cubic HfB12(100)/orthorhombic ZnSiN2(010) by r2SCAN+rVV10 → shortest nearest-neighbour distance across the interface 1.47 angstrom, interface dipole 0.29 eV
cubic LaRu2(110)/α-Li3N(10-10) by r2SCAN+rVV10 → shortest nearest-neighbour distance across the interface 1.97 angstrom, interface dipole 2.31 eV
orthorhombic Nb3B4(001)/orthorhombic SiS2(110) by r2SCAN+rVV10 → shortest nearest-neighbour distance across the interface 2.44 angstrom, interface dipole -0.828 eV
TaN(10-10) [P-62m]/orthorhombic BaZnF4(110) by r2SCAN+rVV10 → shortest nearest-neighbour distance across the interface 2.01 angstrom
hexagonal NbN(10-10)/cubic BP(100) by r2SCAN+rVV10 → shortest nearest-neighbour distance across the interface 1.44 angstrom, interface dipole 0.876 eV
hexagonal ScB2(11-20)/orthorhombic AlGaN2(100) [wurtzite (11-20)] by r2SCAN+rVV10 → shortest nearest-neighbour distance across the interface 1.62 angstrom, interface dipole -0.02 eV
tetragonal WB(001)/enargite Cu3AsS4(110) by r2SCAN+rVV10 → shortest nearest-neighbour distance across the interface 1.86 angstrom, interface dipole -0.27 eV
tetragonal Nb3Si(100)/antiperovskite K3AuO(100) by r2SCAN+rVV10 → shortest nearest-neighbour distance across the interface 1.87 angstrom
cubic FeCo(110)/tetragonal SnF4(001) by r2SCAN+rVV10 → shortest nearest-neighbour distance across the interface 1.99 angstrom, interface dipole -2.38 eV
cubic RbF(100)/cubic CoAl2O4(100) by r2SCAN+rVV10 → shortest nearest-neighbour distance across the interface 1.72 angstrom, interface dipole -2.51 eV
cubic SrMg(110)/orthorhombic BaTiO3(100) by r2SCAN+rVV10 → shortest nearest-neighbour distance across the interface 2.07 angstrom, interface dipole -1.04 eV
fcc Au(111)/α-BiTaO4(100), coincidence cell 2 by r2SCAN+rVV10 → shortest nearest-neighbour distance across the interface 2.27 angstrom, interface dipole 0.512 eV